## In3 La1 S6 (P21/m, monoclinic)
r2SCAN results
average La Bader charge: 1.91 e
average In Bader charge: 1.45 e
average S Bader charge: -1.04 e

## La3Bi5O12 (I-43m), at 300 K
r2SCAN results
50% quantile of the κL-weighted phonon frequency distribution: 26 cm-1
90% quantile of the κL-weighted phonon frequency distribution: 74 cm-1

## Fe8 Mo3 Ti1 (P3m1, trigonal)
r2SCAN results
average Ti Bader charge: 1.40 e
average Mo Bader charge: 0.21 e
average Fe Bader charge: -0.25 e

## As1 Bi1 Mg2 O6 (Cmcm, orthorhombic)
r2SCAN results
computed Eg (direct): 4.08 eV

## cubic Sm2O3
r2SCAN results
energy spacing of the two uppermost valence bands: 0.00 eV

## In1 Pt2 Y2 (P4/mbm, tetragonal)
r2SCAN results
C_abs/V of a small sphere in water (400–700 nm): 18 μm²/μm³
C_abs/V of a small sphere in water (700–1350 nm): 6.5 μm²/μm³

## Bi2 Cs2 In1 K1 (Ibam, orthorhombic)
r2SCAN+rVV10 results
mean Bader basin volume V_Bader of Cs: 45.5 Å³
mean Bader basin volume V_Bader of K: 23.3 Å³
mean Bader basin volume V_Bader of In: 27.9 Å³
mean Bader basin volume V_Bader of Bi: 59.6 Å³

## CaMgAgZn2 (Imm2)
r2SCAN results
electron occupation of the 4d subshell per silver atom: 9.9
band center ε_4d − EF of occupied Ag states: -5.29 eV
electron occupation of the 3d subshell per zinc atom: 10
band center ε_3d − EF of occupied Zn states: -7.46 eV